Computed values

Compound; Symmetry; Functional; Unit cell volume [Å³]; Number of atoms in the cell
Ag2CoGeO4; Pc; r2SCAN+U; 221.1; 16